C14H12ClNO3S (P-1, triclinic) | r2SCAN+rVV10 | distance to the next valence band 0.01 eV
KC3O4N3 (C2/m, monoclinic) | r2SCAN | distance to the next valence band 1.11 eV
Ga2Al2Sb2O9 (Pbam, orthorhombic) | r2SCAN | distance to the next valence band 0.00 eV
Pb3Ga10GeO20 (C2/m, monoclinic) | r2SCAN | distance to the next valence band 0.02 eV